DFT (r2SCAN) predicts that MgNi₂O₃ [Immm] has a unit-cell volume (12 atoms) of 109.9 Å³ and a volume per atom of 9.159 Å³.
hybrid DFT (HSE06) gives BaCuAgSnGe [Imm2] a cell volume V (10 atoms) of 237.3 Å³.
DFT (PBE) predicts that La2NiZnS6 [R-3] has a unit-cell volume (hexagonal axes, Z = 3) of 600.3 Å³.
HSE06+D3 predicts that TiBr₂I₂ [Cmmm] has a cell volume of 337.9 Å³ and a number of formula units Z of 2.
DFT (r2SCAN) gives AlCu [P6/mmm] a unit cell volume (6 atoms) of 89.33 Å³.
DFT (r2SCAN) predicts that LaNi₂Ge₂ [I4/mmm] has a unit cell volume of 173.3 Å³, a number of atoms in the cell of 10 and a volume per atom of 17.33 Å³.
r²SCAN+U gives Cd₆FeO₈ [I4/mmm] a unit-cell volume (Z = 2) of 400.2 Å³.
r²SCAN+rVV10 predicts that Li₄CuAlSe₄ [P2₁/m] has a cell volume (20 atoms) of 367.4 Å³.
SevenNet-0+D3(BJ) (machine-learned potential) predicts that TiGeO₄ [Cmmm] has a cell volume of 120.7 Å³, a number of formula units Z of 2 and a volume per atom of 10.06 Å³.
DFT (r2SCAN) predicts that NaLi₃Nb₄O₁₂ [Im3̄] has a unit cell volume of 432.0 Å³ and a number of formula units Z of 2.
hybrid DFT (HSE06) gives KGaS₂ (potassium thiogallate) [I4̄2d] a unit cell volume of 407.1 Å³ and a number of atoms in the cell of 16.
r²SCAN+rVV10 predicts that Cs2AgRuCl6 [Fm-3m] has a unit cell volume (Z = 4) of 1043 Å³.
r²SCAN+rVV10 predicts that alpha-mercury sulfide has a volume of the conventional unit cell of 142.9 Å³ and a number of formula units Z of 3.
DFT (r2SCAN) gives CuRh2Se4 [Fd-3m] a cell volume (Z = 8) of 1095 Å³ and a volume per atom of 19.56 Å³.
r²SCAN+rVV10 gives Fr₃BAs₂ [C2/c] a unit cell volume (24 atoms) of 966.5 Å³.
rev-vdW-DF2 predicts that B3N2P [C222] has a unit cell volume (Z = 4) of 186.3 Å³.
DFT (r2SCAN) gives LiAs (lithium monoarsenide) [P2₁/c] a conventional cell volume (Z = 8) of 288.0 Å³.
DFT (PBEsol) gives TaMoIr₄Co₂ [Pm] a volume of the unit cell (8 atoms) of 108.4 Å³.
DFT (PBEsol) gives AuCu3-type LaBi₃ a volume of the unit cell of 120.3 Å³, a number of formula units Z of 1 and a volume per atom of 30.07 Å³.
SevenNet-0 (machine-learned potential) gives CuAl2-type CuIn2 [I4/mcm] a unit-cell volume of 244.9 Å³ and a number of formula units Z of 4.
r²SCAN+U predicts that SrCr3(P2O7)2 [P21/c] has a volume of the conventional unit cell (Z = 2) of 546.0 Å³.
hybrid DFT (HSE06) predicts that U₂Ti [P6/mmm] has a unit cell volume of 53.63 Å³ and a number of atoms in the cell of 3.
MACE-MPA-0+D3(BJ) (machine-learned potential) gives H₃PSe₄ [Cm] a conventional cell volume (Z = 2) of 373.9 Å³.
MACE-MPA-0 (machine-learned potential) gives RuRh [P3̄m1] a unit cell volume of 55.81 Å³ and a number of atoms in the cell of 4.